Simulation summary

r2SCAN with HSE06's shift predicts that glassy As₄₆Te₅Se₂₉S₂₀ (at.%) (remark: a learned potential made the glass) has a refractive index at 1550 nm of 2.895. r2SCAN with HSE06's shift predicts that glassy Ge₄₇As₁₅Te₃₈ (at.%) (remark: a learned potential made the glass) has a refractive index at 1550 nm of 4.766. r2SCAN with HSE06's shift gives glassy Ge₃₂As₃₂Se₃₆ (at.%) (remark: a learned potential made the glass) a refractive index at 1550 nm of 3.595. r2SCAN with HSE06's shift predicts that amorphous Si29Ga8Te63 (remark: a learned potential made the glass) has a refractive index at 1550 nm of 2.913. r2SCAN with HSE06's shift predicts that glassy Ge₁₃Sb₅₇Te₃₀ (at.%) (remark: a learned potential made the glass) has a refractive index at 1550 nm of 5.779.